First-principles data

MgCd2Cl6 in C2/m by r²SCAN+rVV10 -> hole DOS effective mass 7.1 m_e, valence-band effective DOS at 300 K 4.7e+20 per cm³, energy offset between the first and second valence bands 0.00 eV
gold monosulfide in C2/m by r²SCAN+rVV10 -> hole DOS effective mass 1.4 m_e, valence-band effective DOS at 300 K 4e+19 per cm³, energy offset between the first and second valence bands 0.57 eV
Mg(NO3)2·2H2O in P21/c by r²SCAN+rVV10 -> hole DOS effective mass 11 m_e, valence-band effective DOS at 300 K 9.1e+20 per cm³, energy offset between the first and second valence bands 0.00 eV
ordered Ge0.5Si0.5F3 in Fmmm by r²SCAN+rVV10 -> hole DOS effective mass 14 m_e, valence-band effective DOS at 300 K 1.3e+21 per cm³, energy offset between the first and second valence bands 1.68 eV
molybdenum tetrafluoride in P1 by r²SCAN+U+rVV10 -> hole DOS effective mass 8.2 m_e, valence-band effective DOS at 300 K 5.8e+20 per cm³, separation of the two highest valence bands in the VBM spin channel 0.32 eV
germanium diphosphide in Pbam by r²SCAN+rVV10 -> hole DOS effective mass 1.1 m_e, valence-band effective DOS at 300 K 2.9e+19 per cm³, energy offset between the first and second valence bands 0.00 eV
CuC4N2H4Cl2 in C2/m by r²SCAN+rVV10 -> hole DOS effective mass 6.8 m_e, valence-band effective DOS at 300 K 4.5e+20 per cm³, separation of the two highest valence bands in the VBM spin channel 0.02 eV